First-principles data

Compound	Space group	Functional	Remark	Result
NiPdZn2	Fm-3m	r2SCAN	-	unit cell volume 205.3 Å³; number of atoms in the cell 16; volume per atom 12.83 Å³
Lu2Co2Cl	P63/mmc	PBEsol	-	unit cell volume (Z = 2) 189.7 Å³; volume per atom 18.97 Å³
Ag6Cu3AlIn2	C2/m	PET-OMat-S (machine-learned potential)	-	unit cell volume 405.1 Å³; number of atoms in the cell 24
CsNi(CN)2	C2/m	r2SCAN	-	unit cell volume 250.2 Å³; number of atoms in the cell 12; volume per atom 20.85 Å³
AgCuSn	I4/mmm	r2SCAN	-	unit cell volume 214.8 Å³; number of formula units Z 4
WCr2	Fmmm	HSE06	-	unit cell volume 153.7 Å³; number of atoms in the cell 12
PbMgCdO4	P4122	r²SCAN+rVV10	-	unit cell volume 371.6 Å³; number of atoms in the cell 28
ordered Ga0.25Al0.75Sb	Cm	AM05	-	unit cell volume (16 atoms) 473.0 Å³
Ni4GeSi	P4mm	PBEsol	-	unit cell volume 69.41 Å³; number of atoms in the cell 6
YZn3P3	R3m	r²SCAN+rVV10	-	unit cell volume (hexagonal axes, 21 atoms) 400.1 Å³
MnIrNiIn	F-43m	PBEsol	-	unit cell volume 229.8 Å³; number of atoms in the cell 16; volume per atom 14.36 Å³
SnGe3HfSiP8	Pm	PBE	-	unit cell volume 341.9 Å³; number of atoms in the cell 14
Mn2AlP2	Cmmm	MACE-MPA-0 (machine-learned potential)	doubtful: it relaxed to a cell whose proportions differ from the given one's by over 8%	unit cell volume (Z = 2) 145.8 Å³; volume per atom 14.58 Å³
RbPt2IrSe6	C2/m	r²SCAN+rVV10	-	unit cell volume (Z = 2) 571.6 Å³
AlVO4	F-43m	r2SCAN	-	unit cell volume (24 atoms) 502.5 Å³; volume per atom 20.94 Å³
WTi2VO8	Pm	PET-OMat-S (machine-learned potential)	-	unit cell volume (Z = 1) 134.1 Å³
Ti2GaAl	Cmmm	PBEsol	-	unit cell volume 123.4 Å³; number of formula units Z 2
hexagonal close-packed Ru	-	PBE	-	unit cell volume (2 atoms) 27.57 Å³
Zr2SiC	P63/mmc	r2SCAN	-	unit cell volume (8 atoms) 129.8 Å³
ordered AgSe0.25S0.75	Pm	PBEsol	-	unit cell volume (8 atoms) 153.5 Å³
Mn3N4	Pnma	r2SCAN	-	unit cell volume 267.4 Å³; number of formula units Z 4
Mg3PbF8	Pm-3m	BLYP	-	unit cell volume 151.7 Å³; number of atoms in the cell 12
joegoldsteinite (MnCr2S4)	-	r2SCAN	-	unit cell volume (Z = 8) 1032 Å³
ordered CoSi0.75Ge1.25	P-43m	PBEsol	-	unit cell volume (12 atoms) 165.1 Å³
ordered Sn0.75Ge0.25O2	Cmmm	r2SCAN	-	unit cell volume 273.8 Å³; number of atoms in the cell 24; volume per atom 11.41 Å³
Zn3Mg3Se5Te	P3m1	r²SCAN+SOC	-	unit cell volume (12 atoms) 306.2 Å³
La3YSc2O6	C2/m	PET-OMAD-S (machine-learned potential)	-	unit cell volume 478.4 Å³; number of formula units Z 2
Sr2IrO4	P-62m	r2SCAN	-	unit cell volume 285.2 Å³; number of formula units Z 3
Ta4TiNbFe2	P4/mmm	PBEsol	-	unit cell volume (8 atoms) 123.9 Å³; volume per atom 15.49 Å³
4H-BaMnO3	-	r2SCAN	-	unit cell volume (20 atoms) 253.4 Å³
Mn6ZnGe	P-6m2	MACE-MPA-0 (machine-learned potential)	-	unit cell volume (8 atoms) 97.51 Å³
YCuSe2	P3m1	r2SCAN	-	unit cell volume (4 atoms) 92.32 Å³; volume per atom 23.08 Å³